Computed values

At the PBEsol+D3(BJ) level, SiC (P6_3mc) shows a unit cell volume of 327.4 Å³ and a number of atoms in the cell of 32. According to GFN1-xTB (tight binding), InN has a unit cell volume (Z = 2) of 69.66 Å³. At the r2SCAN level, TlCuTe (P213) shows a unit cell volume of 334.0 Å³ and a number of formula units Z of 4. At the MACE-MPA-0 (machine-learned potential) level, Ti2CGe MAX phase (P6_3/mmc) shows a unit cell volume of 107.0 Å³, a number of atoms in the cell of 8 and a volume per atom of 13.37 Å³. At the r2SCAN level, Bi2Cu5B4O14 (P-1) shows a unit cell volume (25 atoms) of 298.2 Å³. At the r2SCAN level, Dy2CdGe2 (P4/mbm) shows a unit cell volume (10 atoms) of 221.2 Å³ and a volume per atom of 22.12 Å³. At the rVV10 level, C14H4S12 (P-1) shows a unit cell volume (30 atoms) of 454.0 Å³ and a volume per atom of 15.13 Å³. At the LDA level, Cs3KPb4O6 (R3) shows a unit cell volume (hexagonal axes) of 1002 Å³ and a number of formula units Z of 3. According to PBEsol, Nb2TiVO8 (Cmmm) has a unit cell volume (Z = 2) of 261.6 Å³. According to SG4, Cu3In2 (P-3m1) has a unit cell volume (5 atoms) of 81.86 Å³. According to PBEsol, Cu4In3AlO8 (P2/m) has a unit cell volume of 203.5 Å³ and a number of formula units Z of 1. According to PBEsol, In2AlGaSb4 (P3m1) has a unit cell volume of 254.0 Å³ and a number of formula units Z of 1. According to SCAN, Ag2TaSbO6 (C2/c) has a unit cell volume (80 atoms) of 1135 Å³. According to LDA, W2S3Te (C2/m) has a unit cell volume of 451.8 Å³ and a number of formula units Z of 4. At the r2SCAN+U level, NiAlO(AsO4) (Pnma) shows a unit cell volume (Z = 4) of 344.3 Å³ and a volume per atom of 10.76 Å³. At the HISS level, Rh3PtGa2 (P2/m) shows a unit cell volume of 82.19 Å³ and a number of formula units Z of 1. According to r2SCAN, orthorhombic FeTe2 has a unit cell volume (6 atoms) of 126.9 Å³. According to r2SCANh, Ba4Ti11O26 (P1) has a unit cell volume of 530.1 Å³ and a number of atoms in the cell of 41. At the r2SCAN+rVV10 level, Fr2TeAt6 (P-3m1) shows a unit cell volume (9 atoms) of 436.5 Å³. At the r2SCAN level, Al3InSe4 (Pm-3m) shows a unit cell volume of 172.9 Å³ and a number of atoms in the cell of 8. According to r2SCAN, LaIrSbO (P4/nmm) has a unit cell volume (Z = 2) of 160.8 Å³. At the r2SCAN level, Ba3Ga2Ge4 (C2/m) shows a unit cell volume (18 atoms) of 501.5 Å³. At the optB88-vdW level, AuSb2GaSe5 (P3m1) shows a unit cell volume of 225.8 Å³ and a number of atoms in the cell of 9. At the r2SCAN+D3(BJ) level, Na2LiSb (F-43m) shows a unit cell volume (16 atoms) of 355.0 Å³. According to PBE, NaAlMo2O8 (P2) has a unit cell volume (12 atoms) of 134.7 Å³. According to HSE06, Sr2Ca2Pb2P2BiSb (Cm) has a unit cell volume (20 atoms) of 654.4 Å³. According to r2SCAN, Ta2GeC (P6_3/mmc) has a unit cell volume of 113.2 Å³ and a number of formula units Z of 2. At the PBEsol level, TaC (R3m) shows a unit cell volume (hexagonal axes, Z = 12) of 334.2 Å³. At the GFN1-xTB (tight binding) level, SnSi2Ge3 (C222) shows a unit cell volume (Z = 4) of 586.4 Å³ and a volume per atom of 24.43 Å³. At the PBEsol level, IrMn (P4/mmm) shows a unit cell volume (2 atoms) of 25.36 Å³ and a volume per atom of 12.68 Å³. At the r2SCAN level, Pd3Ag4 (Immm) shows a unit cell volume (Z = 2) of 226.9 Å³. At the PBEsol level, SrS2 (I4/mcm) shows a unit cell volume (Z = 4) of 277.4 Å³.